Calculated properties

We ran PBEsol+DMFT at 600 K, paramagnetic on MoHfN2 (Pnma) and found that its m*/m_band (DMFT) is 1.07, its electronic specific heat coefficient γ per formula unit from dynamical mean-field theory is 2.7 mJ/(mol K²), its DMFT local moment μ_loc (instantaneous) is 1.686 Bohr magnetons, its DMFT local moment m_loc on long timescales is 0.09 Bohr magnetons and its DMFT gap in the paramagnetic phase is 0.0 eV. We ran r2SCAN+DMFT at 600 K, paramagnetic on CaTaN2 (R-3m) and found that its m*/m_band (DMFT) is 1.07, its DMFT local moment μ_loc (instantaneous) is 1.497 Bohr magnetons and its DMFT gap in the paramagnetic phase is 0.0 eV. When VCo2O6 (P-31m) (double counting: following, bands: pbesol, kelvin: 600) is calculated with PBEsol+DMFT at 600 K, paramagnetic (remark: with its metals' d counts shifted unequally), the m*/m_band (DMFT) is 1.45 and the electronic specific heat coefficient γ per formula unit from dynamical mean-field theory is 41.8 mJ/(mol K²). We ran r2SCAN+DMFT at 600 K, paramagnetic on ZrTa3N6 (P21/m) and found that its m*/m_band (DMFT) is 1.04, its electronic specific heat coefficient γ per formula unit from dynamical mean-field theory is 3.3 mJ/(mol K²), its DMFT local moment μ_loc (instantaneous) is 1.429 Bohr magnetons, its DMFT local moment m_loc on long timescales is 0.07 Bohr magnetons and its DMFT gap in the paramagnetic phase is 0.0 eV.